DFT results

Crystal, Space group, Case, Method, Remark, Result
(Y0.104Sc0.896)2O3, "Ia-3, No. 206", random solid solution, HSE06, -, calculated E_g 5.72 eV
MgAuSe2O6, "C2/m, No. 12", -, r²SCAN, -, CBM effective mass 3.40 m₀
CoHf, "Pm-3m, No. 221", -, r²SCAN, the magnetic order is undecided, total magnetic moment per atom 0.00 Bohr magnetons per atom
"amorphous silicon aluminum yttrium oxynitride (Al/(Si+Al+Y) = 0.13, Y/(Si+Al+Y) = 0.12, N/(N+O) = 0.37)", -, -, r2SCAN+rVV10, a learned potential made the glass, density ρ 3.127 g/cm3; Young's modulus 138.920 GPa; average coordination number of the cations 4.289; average bond distance 1.818 Å; formation energy -2.327 eV per atom